First-principles data

r²SCAN+rVV10 predicts that GeIrS3 in P21/m has a work function W of the 2D sheet of 5.69 eV, a layer thickness d (between outermost atomic centres) of 5.68 Å, a relaxation strain of the exfoliated layer of 0.0 %, an interlayer spacing in the crystal of 8.62 Å and a nearest atom-pair distance across the interlayer gap of 3.61 Å.